Calculated properties

| crystal | space group | theory | remark | result |
|---|---|---|---|---|
| InScAl3N5 | R3m | HSE06 | - | theoretical electronic band gap 2.66 eV |
| GaInMg2Ba | I4mm | r²SCAN | - | unsigned quadrupole coupling constant (QCC) of Mg 2.20 MHz; frequency of the uppermost Mg NQR line 0.656 MHz; gallium electric field gradient (Vzz) 2.55 ×10²¹ V/m²; quadrupole asymmetry parameter for gallium 0.00; unsigned quadrupole coupling constant (QCC) of Ga 10.5 MHz; frequency of the uppermost Ga NQR line 5.26 MHz |
| Mo2VTa | P4/mmm | r²SCAN | - | intraband plasma frequency 7.74 eV; root mean square (RMS) electron velocity on the Fermi surface 7.68 ×10⁵ m/s; product of electrical resistivity ρ and carrier mean free path λ 6.78 ×10⁻¹⁶ Ω m²; smallest principal plasma frequency 7.68 eV; maximum plasma energy ħω_p 7.88 eV; product of resistivity and electron mean free path along the most favourable axis 6.75 ×10⁻¹⁶ Ω m² |
| SrVO3Cl | Pnma | r²SCAN | - | stiffness matrix element C11 106 GPa; stiffness matrix element C12 25.7 GPa; stiffness matrix element C13 36.6 GPa; stiffness matrix element C22 189 GPa; stiffness matrix element C23 37.4 GPa; stiffness matrix element C33 107 GPa |
| Sn3SiC | Cm | r²SCAN | - | theoretical electronic band gap 0.00 eV |
| Al2SrGeO6 | C2/c | r²SCAN | - | ΔE(VB1–VB2) 0.22 eV |
| PtTa | Amm2 | MACE-MPA-0 (machine-learned potential) | without LO-TO splitting | highest phonon wavenumber at q = 0 (without LO–TO splitting) 135 cm-1 |
| KH4Cl5 | I41/a | r²SCAN | - | m* of holes parallel to the (001) plane 4.7 mₑ; hole eff. mass (c direction) 16 mₑ |
| AuTlBr2 | C2/m | r²SCAN+rVV10 | - | thallium 6s occupation number per atom 1.9; thallium 6s band centre (filled states only, valence band top at zero) -4.13 eV; thallium 6p occupation number per atom 0.9; gold 5d occupation number per atom 9.7; gold 5d band centre (filled states only, valence band top at zero) -2.09 eV; bromine 4p occupation number per atom 5.3 |
| Fm-3m HoTe(100)/Ccce AuSn4(010) interface | - | r²SCAN+rVV10 | - | work of separation W_sep 1.16 J m-2; smallest cross-interface atomic separation 2.99 Å; Φ(HoTe) − Φ(AuSn4) -0.81 eV |
| PbSr3S4 | Pmmm | r²SCAN shifted to the HSE06 gap + spin-orbit coupling | - | refractive index n along [100] at λ = 589 nm 2.58; b-axis refractive index at 589 nm 3.26; real part of the refractive index for E ∥ c at 589 nm 2.56 |
| SnMg5Br12 | C2/m | r²SCAN+rVV10 | - | tin electric field gradient (Vzz) 1.93 ×10²¹ V/m²; quadrupole asymmetry parameter for tin 0.01 |